Task: estimate the r2SCAN result for Li5CoH8 [Cmmm].
Answer: electron density-of-states effective mass 1.1 m_e, 300 K effective density of conduction-band states N_C 2.8e+19 cm⁻³, energy separation to the next conduction band 0.28 eV, effective mass of a hole (m*_h) 5.8 m_e, m_h* (DOS) 10 m_e and effective valence band density of states (300 K) 8.5e+20 cm⁻³

Task: estimate the HSE06 result for the (C_N–V_N) defect complex in sinoite (disilicon dinitride oxide) (remark: C_N–v_N can rearrange into a lower defect).
Answer: E(+3/+2) - E_VBM 0.39 eV, E_CBM - E(+3/+2) 6.22 eV, E(-1/-2) - E_VBM 4.46 eV and E_CBM - E(-1/-2) 2.14 eV

Q: What does r2SCAN with spin–orbit coupling give for Cd2TeSe [R3m] (remark: The undoped crystal's own electrons and holes change the coefficient by 10 μV/K or more up to 10¹⁸ per cm³ at 600 K and up to 10¹⁹ at 900 K, and the second set's often at heavier doping and lower temperature too. Those values, of which some even have their sign reversed, hang on the gap, and on giving electrons and holes the same relaxation time. r2SCAN usually makes a gap too narrow. HSE06 gives these bands a gap of 0.77 eV)?
A: The thermoelectric power of the undoped crystal at 300 K is -381 μV/K, the thermoelectric power of the undoped crystal at 600 K is -228 μV/K and the thermoelectric power of the undoped crystal at 900 K is -171 μV/K.

Q: What does r2SCAN give for V6CN3 [R3]?
A: The unscreened plasma frequency is 3.07 eV, the √⟨v_F²⟩ is 2.91 ×10⁵ m/s, the bulk resistivity × electron mean free path is 15.6 ×10⁻¹⁶ Ω m², the minimum unscreened plasma frequency is 2.98 eV, the largest principal plasma frequency is 3.23 eV and the figure of merit ρλ along the optimal transport axis is 14.2 ×10⁻¹⁶ Ω m².

Q: What does r2SCAN with spin–orbit coupling give for BaMgSnSb2 [Cmc21] (remark: The undoped crystal's own electrons and holes change the coefficient by 10 μV/K or more up to 10²¹ per cm³ at 300 K, up to 10²¹ at 600 K and up to 10²¹ at 900 K, and the second set's often at heavier doping and lower temperature too. Those values, of which some even have their sign reversed, hang on the overlap, and on giving electrons and holes the same relaxation time. r2SCAN can close a real gap. HSE06 gives these bands no gap)?
A: The intrinsic a-axis thermopower at 300 K is -15 μV/K, the intrinsic a-axis thermopower at 600 K is -31 μV/K, the intrinsic a-axis thermopower at 900 K is -43 μV/K, the undoped thermopower at 300 K with ∇T along b is 18 μV/K, the undoped thermopower at 600 K with ∇T along b is 25 μV/K and the undoped thermopower at 900 K with ∇T along b is 18 μV/K.

Q: What does r2SCAN give for ScPdCuAu [I-4m2] (remark: metallic, and in good metals electrons carry most of the heat)?
A: The B/G is 2.70, the longitudinal speed of sound is 4.47 km s⁻¹, the sound velocity v_T (shear mode) is 2.23 km s⁻¹, the average sound velocity is 2.50 km s⁻¹, the T_D is 297 K and the minimum phonon thermal conductivity is 0.79 W/mK.

Q: What does r2SCAN+rVV10 give for C12H32Br2CuO10 [P-1]?
A: The principal EFG component V_zz at the Cu site is -6.13 ×10²¹ V/m², the Cu quadrupolar asymmetry parameter η_Q is 0.26, the absolute value of eQV_zz/h at the copper nucleus is 32.6 MHz, the highest nuclear quadrupole resonance frequency of copper is 16.5 MHz, the principal EFG component V_zz at the Br site is 28.4 ×10²¹ V/m² and the Br quadrupolar asymmetry parameter η_Q is 0.31.

Task: estimate the r2SCAN+rVV10 result for Ba2PdTiO5 [P4/mmm].
Answer: total magnetic moment per atom 0.0 μB per atom